DFT results

[DFT (r2SCAN)] cubic Hf2MoIn [Fm-3m]: cell volume = 315.2 Å³, number of formula units Z = 4